Simulation summary

rVV10 run on tin oxide (SnO) (space group Pmn21) finished: conventional cell volume (4 atoms) = 78.81 Å³
DFT (r2SCAN) run on ordered W0.5Mo0.5Pt2 (space group P4/mmm) finished: volume of the conventional unit cell (6 atoms) = 91.58 Å³
DFT (r2SCAN) run on Li2CoAs (space group P4/nmm) finished: unit cell volume (8 atoms) = 99.68 Å³
r2SCAN+rVV10 run on silver aluminum sulfide (Ag5AlS4) (space group P-421c) finished: volume of the conventional unit cell = 389.4 Å³, number of atoms in the cell = 20
DFT (r2SCAN) run on Ba2SrIn2 intermetallic (space group P-3m1) finished: volume of the unit cell = 215.5 Å³, number of atoms in the cell = 5
SevenNet-0+D3(BJ) (machine-learned potential) run on BeMg2SeTe2 (space group Imm2) finished: unit-cell volume = 317.8 Å³, number of formula units Z = 2
DFT (r2SCAN) run on CaNi4Ir intermetallic (space group Cmmm) finished: conventional cell volume (12 atoms) = 169.7 Å³, volume per atom = 14.14 Å³
r2SCAN+rVV10 run on In2O2F (space group Ibca) finished: cell volume V (Z = 16) = 1149 Å³
LAK run on BaAg2GeS4 (space group I-42m) finished: volume of the conventional unit cell = 400.1 Å³, number of formula units Z = 2
DFT (r2SCAN) run on BN (space group R3m) finished: unit cell volume (hexagonal axes) = 176.7 Å³, number of atoms in the cell = 30, volume per atom = 5.890 Å³
SevenNet-0 (machine-learned potential) run on cesium cobalt fluoride (Cs3CoF6) (space group Fm-3m) (remark: not the ground state) finished: unit-cell volume (40 atoms) = 842.9 Å³, volume per atom = 21.07 Å³
SOGGA11 run on K4Be4AsP3 (space group Imm2) finished: unit cell volume = 551.8 Å³, number of atoms in the cell = 24
SevenNet-0 (machine-learned potential) run on Sr2RuNbO6 (space group P4/mmm) finished: unit-cell volume = 131.9 Å³, number of formula units Z = 1
r2SCAN+U run on lanthanum magnesium vanadium oxide (La2MgVO6) (space group P21/c) finished: unit cell volume = 240.0 Å³, number of atoms in the cell = 20
PET-OMAD-S (machine-learned potential) run on HfNiCuIn (space group F-43m) finished: unit cell volume (Z = 4) = 244.5 Å³
DFT (PBE) run on Tb5MnBi3 (space group P63/mcm) finished: conventional cell volume = 494.3 Å³, number of formula units Z = 2, volume per atom = 27.46 Å³